Simulation summary

Compound & Space group & System & Functional & Effective mass of electrons [m0] \\
\hline
monoclinic Eu$_3$B$_2$S$_6$ & C2/c & - & r²SCAN & 0.59 \\
monoclinic Na$_2$Ru$_2$O$_7$ & C2/m & - & r²SCAN & 7.90 \\
orthorhombic SrMnN$_2$ & Cmce & - & r²SCAN & 3.00 \\
tetragonal CeSnO$_4$ & P4/mmm & 1:1 superlattice & WC & 0.27 \\